Computed values

crystal & symmetry & system & functional & remark & net magnetic moment [μB/atom] \\
\hline
monoclinic GaNbZrGe3 & C2 & - & r²SCAN & - & 0.00 \\
rhombohedral Mn3CdBr8 & R-3m & - & r²SCAN+U+rVV10 & - & 0.00 \\
As5Se8 & F-43m & - & r²SCAN+rVV10 & - & 0.00 \\
monoclinic MoCrLaCaO6 & Pc & - & r²SCAN+U & - & 0.10 \\
rhombohedral PuBaBr6 & R-3 & - & r²SCAN+rVV10 & - & 0.50 \\
orthorhombic PdY3 & Pnma & - & r²SCAN & - & 0.18 \\
ZrSnGeO6 & P42nm & - & r²SCAN+U+rVV10 & - & 0.00 \\
cubic PbCo6Gd12 & Im-3 & - & r²SCAN & - & 4.46 \\
hexagonal cesium vanadium trichloride & P6_3/mmc & - & HSE06 & doubtful: the run may have ended in a false, metastable or unconverged electronic or spin state & 0.50 \\
Ta2NbMoS8 & Pmm2 & - & r²SCAN+rVV10 & - & 0.00 \\
Sr2InOsO6 & P21/c & - & r²SCAN & - & 0.00 \\
Sc6Fe2Au & Immm & - & r²SCAN & - & 0.00 \\
La4RuGe & C2/c & - & r²SCAN & - & 0.08 \\
monoclinic CrBaLiF6 & P2_1/c & - & r²SCAN+U & - & 0.33 \\
monoclinic Ga2Co4La3 & C2/m & - & r²SCAN & - & 0.00 \\
cubic GaCoOsZr & F-43m & fixed ZrFeCoGa cell & optPBE-vdW & - & 0.00 \\
orthorhombic Pd2Ba2Ge & Fdd2 & - & r²SCAN & - & 0.00 \\
delafossite silver aluminate & R-3m & - & r²SCAN & - & 0.00 \\
trigonal CrCdTlBr6 & P312 & fixed TlCdCrCl6 cell & sX-LDA & - & 0.33 \\
tetragonal CuCo5Sc2B2 & P4/mbm & - & r²SCAN & - & 0.00 \\
monoclinic AuBa2 & C2/m & - & r²SCAN+rVV10 & - & 0.03 \\
Zr4MnBi & Pnma & - & r²SCAN & - & 0.00 \\
CrZn6Ga6 & C2/m & - & PBEsol & - & 0.20 \\
RbIrAsO6 & P312 & - & r²SCAN & - & 0.32 \\